Formula & Space group & Functional & Remark & Result \\
\hline
Cd3HgZn2Se6 & P3m1 & optB88-vdW & - & unit cell volume 334.8 Å³; number of formula units Z 1 \\
TiRe & Pm-3m & SevenNet-0 (machine-learned potential) & - & unit cell volume 30.35 Å³; number of formula units Z 1 \\
Bi$_{2}$PbTe$_{4}$ & I-4m2 & PW91 & - & unit cell volume 521.4 Å³; number of atoms in the cell 14 \\
L12 Ir$_{3}$Ta & Pm-3m & r²SCAN+rVV10 & - & unit cell volume 58.75 Å³; number of atoms in the cell 4 \\
Th2Cu & I4/mcm & DFT-PBEsol & - & unit cell volume (12 atoms) 292.5 Å³ \\
Ti$_{5}$N$_{4}$ & I4/m & DFT-PBEsol & - & unit cell volume 186.0 Å³; number of formula units Z 2 \\
FePdNi & I4mm & HISS & doubtful: it relaxed to a cell whose proportions differ from the given one's by over 8% & unit cell volume (6 atoms) 83.61 Å³; volume per atom 13.94 Å³ \\
In$_{5}$SbPAs$_{3}$ & P1 & PET-MAD-S 1.6 (machine-learned potential) & - & unit cell volume 290.2 Å³; number of atoms in the cell 10 \\
AlGa$_{3}$N$_{4}$ & P-43m & DFT-PBE & - & unit cell volume (8 atoms) 94.38 Å³ \\
Zn$_{2}$Au$_{2}$LaMg & P-3m1 & rev-vdW-DF2 & - & unit cell volume 122.5 Å³; number of atoms in the cell 6 \\
NaPbF3 & P63 & DFT-r2SCAN & - & unit cell volume 164.2 Å³; number of atoms in the cell 10 \\
orthorhombic tridymite (SiO2) & C2221 & SevenNet-0+D3(BJ) (machine-learned potential) & - & unit cell volume (24 atoms) 350.7 Å³; volume per atom 14.61 Å³ \\
Zn$_{4}$PS$_{2}$Br & I-4 & DFT-HSE06 & - & unit cell volume (16 atoms) 347.5 Å³ \\
Cr$_{3}$Y$_{2}$Ge & C2 & DFT-r2SCAN & - & unit cell volume (12 atoms) 239.6 Å³ \\
BaNiSn3 & I4mm & DFT-r2SCAN & - & unit cell volume 256.3 Å³; number of atoms in the cell 10 \\
SnGeSi6 & P-42m & DFT-r2SCAN & - & unit cell volume 176.2 Å³; number of formula units Z 1 \\
NaGeSb & P6$_{3}$mc & DFT-r2SCAN & - & unit cell volume (6 atoms) 167.2 Å³ \\
TiHfTe$_{4}$ & P2/m & r²SCAN+rVV10 & - & unit cell volume 174.6 Å³; number of formula units Z 1 \\
SnVS$_{4}$ & P2/m & vdW-DF-cx & - & unit cell volume 119.4 Å³; number of formula units Z 1 \\
rock salt LaSe & Fm-3m & DFT-PBE & - & unit cell volume 227.4 Å³; number of atoms in the cell 8 \\
BaScO2I & Cmcm & DFT-PBEsol & - & unit cell volume (Z = 4) 469.1 Å³ \\
SnSi3 & P-4m2 & GFN1-xTB (tight binding) & - & unit cell volume (4 atoms) 96.38 Å³ \\
LiY$_{2}$Si$_{2}$ & P4/mbm & DFT-HSE06 & - & unit cell volume 213.5 Å³; number of formula units Z 2 \\
TiCoO$_{3}$ & R-3 & r²SCAN+U & - & unit cell volume (hexagonal axes, 30 atoms) 310.5 Å³; volume per atom 10.35 Å³ \\
rock-salt ZnO & Fm-3m & vdW-DF-cx & - & unit cell volume 78.94 Å³; number of formula units Z 4 \\
AuAgCo$_{4}$Zr$_{6}$ & I4/mmm & DFT-PBEsol & - & unit cell volume 400.8 Å³; number of atoms in the cell 24 \\
Ga$_{2}$CuMg$_{6}$ & P-62m & DFT-HSE06 & - & unit cell volume 174.0 Å³; number of formula units Z 1 \\
In$_{2}$Rh$_{2}$NbTaLi$_{2}$ & I-42d & HSEsol & - & unit cell volume 484.5 Å³; number of formula units Z 4; volume per atom 15.14 Å³ \\
AlAu$_{6}$Pd & I4/mmm & DFT-PBEsol & - & unit cell volume (16 atoms) 261.5 Å³ \\
Ba2LaAsO6 & Fm-3m & DFT-PBEsol & - & unit cell volume 592.7 Å³; number of atoms in the cell 40 \\
WAl3B8 & P6/mmm & DFT-r2SCAN & - & unit cell volume 101.5 Å³; number of formula units Z 1 \\
OsCs$_{2}$Cl$_{5}$Br & I4mm & DFT-PBEsol & - & unit cell volume 535.0 Å³; number of atoms in the cell 18 \\